- TaTi3 (No. 139): DFT-PBEsol formation energy 0.09 eV per atom
- YNb5C6 (No. 12): DFT-PBEsol volume 11.6 Å³ per atom
- LiIn3As2Se2 (No. 115), (001) surface: r2SCAN+rVV10 surface ionization energy 4.74 eV
- Sr2CaPd4As3 (No. 115): DFT-r2SCAN quadrupole coupling size (Ca) 3.47 MHz, highest NQR line (Ca) 0.743 MHz
- Mn2Ga2Ge (No. 164): r2SCAN+rVV10 density of states within about 0.2 eV of the Fermi level 0.532 states/eV per atom, spin polarisation near the Fermi level -52.62 %, largest spin moment on one atom 2.719 μB
- 1T-vanadium diselenide, neutral selenium vacancy, at the Se-rich extreme: r2SCAN+rVV10 unrelaxed formation energy 2.26 eV, change of net moment 1.3 μB
- ZnInON (No. 26): DFT-r2SCAN electron mass (along a) 0.064 m_e, electron mass (along b) 0.070 m_e, electron mass (along c) 0.084 m_e
- yttrium oxyfluoride (YOF) (No. 62), holes: r2SCAN+SOC highest power factor over relaxation time (300 K) 35 ×10¹⁰ W/(m K² s), highest power factor over relaxation time (600 K) 69 ×10¹⁰ W/(m K² s), highest power factor over relaxation time (900 K) 86 ×10¹⁰ W/(m K² s)
- BaTm6Ge7O24 (No. 11): DFT-r2SCAN hole mass (at 6° from a) 7.5 m_e, hole mass (along b) 12 m_e, hole mass (at 6° from the normal to the ab plane) 28 m_e
- VSbSe (No. 12): r2SCAN+rVV10 states at the Fermi level 0.38 per eV per atom
- KNaAl2O(AsO4)2 (No. 62): DFT-r2SCAN shear modulus 42.3 GPa, Young's modulus 106 GPa, Poisson ratio 0.25, density 3.53 g/cm³, hydrostatic bulk modulus 64.7 GPa, universal anisotropy index 0.94
- Pd4Cu3Ga (No. 139): DFT-r2SCAN formation energy -0.35 eV per atom
- D023-ZrGa3 (No. 139): DFT-r2SCAN plasma frequency 4.91 eV, rms Fermi velocity 8.58 ×10⁵ m/s, resistivity times mean free path 18.8 ×10⁻¹⁶ Ω m², lowest plasma frequency 3.68 eV, highest plasma frequency 5.43 eV, resistivity times mean free path along best axis 15.6 ×10⁻¹⁶ Ω m²
- BaMgBiF (No. 129), (101) surface, Bi termination above MgF: r2SCAN+rVV10 outer atoms move out from slab middle (Bi) 0.09 Å
- Si3Ge2Sn (No. 119): PET-MAD-S 1.6 (machine-learned potential) lowest optical phonon at the zone centre (negative if imaginary) 71.85 cm⁻¹, mean lattice thermal conductivity at 300 K 26.15 W/(m K), lattice thermal conductivity across the c axis at 300 K 31.41 W/(m K), mean lattice thermal conductivity at 300 K with a single isotope of each element 28.85 W/(m K)
- Cs2SrI4 (C2/m): r2SCAN+SOC valence spin splitting 0.00 meV, valence spin splitting coefficient α 0.00 eV Å, conduction spin splitting 0.00 meV, conduction spin splitting coefficient α 0.00 eV Å